Q: What does GW (G0W0@PBEsol) give for AlPdLi2 (F-43m, #216)?
A: The computed E_gap is 0.0 eV.

Task: estimate the HSE result for half-Heusler BiPdDy (remark: 4f levels left out).
Answer: computed E_gap 0.2 eV

Q: What does r²SCAN give for U2PS (R-3m, #166)?
A: The computed E_gap is 0.0 eV.

Task: estimate the r²SCAN result for AgPdZr4 (Cmmm, #65).
Answer: computed E_gap 0.0 eV